[optB86b-vdW] Pb4ZnCuO6 in No. 12 (remark: another spin order may be lower): magnetic moment per formula unit = 0.98 μB
[r2SCAN+rVV10] Mg4Mo2O9 in No. 165: magnetic moment per formula unit = 0.00 μB
[r2SCAN+rVV10] CsGe in No. 15: magnetic moment per formula unit = 0.00 μB
[r2SCAN meta-GGA] Cu3In in No. 59: magnetic moment per formula unit = 0.00 μB
[r2SCAN meta-GGA] zinc-blende SnSi: magnetic moment per formula unit = 0.00 μB
[r2SCAN meta-GGA] Si3O3N2 in No. 46: magnetic moment per formula unit = 0.00 μB
[r2SCAN+D4] TiTaSe in No. 129: magnetic moment per formula unit = 0.00 μB
[r2SCAN+rVV10] Rb3Pa3US8 in No. 166: magnetic moment per formula unit = 8.00 μB
[r2SCAN meta-GGA] Li2AgBiO4 in No. 13: magnetic moment per formula unit = 0.00 μB
[r2SCAN meta-GGA] Pt3Sb2 in Ibam: magnetic moment per formula unit = 0.00 μB
[r2SCAN meta-GGA] AgTeO4 in No. 29: magnetic moment per formula unit = 0.00 μB
[r2SCAN meta-GGA] K2Na3Au5H15 in No. 69: magnetic moment per formula unit = 0.00 μB
[r2SCAN+rVV10] Fe3Pt2Al in No. 65: magnetic moment per formula unit = 9.16 μB
[B3LYP] Ca27HgC27Se8 in No. 187: magnetic moment per formula unit = 0.00 μB
[DFT (PBEsol)] Ni5Ge in No. 12: magnetic moment per formula unit = 0.58 μB
[r2SCAN meta-GGA] HfNbNi2 in P-1: magnetic moment per formula unit = 0.00 μB
[r2SCAN+rVV10] CeNi2Ga in No. 51: magnetic moment per formula unit = 0.6 μB
[r2SCAN meta-GGA] Fe4Al3 in No. 139: magnetic moment per formula unit = 0.00 μB
[r2SCAN+rVV10] β-HfNBr in No. 166: magnetic moment per formula unit = 0.00 μB
[r2SCAN+rVV10] Cu2HgIn2S5 in No. 20: magnetic moment per formula unit = 0.00 μB
[SOGGA] Sr2Mn4PbGe3 in No. 38 (remark: another spin order may be lower): magnetic moment per formula unit = 8.25 μB
[r2SCAN meta-GGA] Li3Ti7Ir7Cu3Ga3Sb4 in No. 146: magnetic moment per formula unit = 0.00 μB
[r2SCAN meta-GGA] NiIn31S32 in Cm (remark: the magnetic order is undecided): magnetic moment per formula unit = 1.00 μB
[r2SCAN+U] NiF3 in No. 191: magnetic moment per formula unit = 1.0 μB
[r2SCAN meta-GGA] DyVO4 in I41/amd (remark: other calculations of this phase find no net moment): magnetic moment per formula unit = 5.00 μB
[r2SCAN meta-GGA] RuIrO4 in No. 65: magnetic moment per formula unit = 0.00 μB
[r2SCAN-L] BaVF6 in No. 166 (remark: another spin order may be lower): magnetic moment per formula unit = 1.00 μB
[r2SCAN meta-GGA] Pb2YTaO6 in No. 15: magnetic moment per formula unit = 0.00 μB
[r2SCAN meta-GGA] Pd4InGa3 in No. 146: magnetic moment per formula unit = 0.00 μB
[r2SCAN+rVV10] anti-Ruddlesden-Popper Ba4Bi2O: magnetic moment per formula unit = 0.00 μB
[r2SCAN+rVV10] PbCu2MgSnTe4 in No. 8: magnetic moment per formula unit = 0.00 μB
[PBE+U] K4Pd3CoF12 in No. 2 (remark: another spin order may be lower): magnetic moment per formula unit = 1.14 μB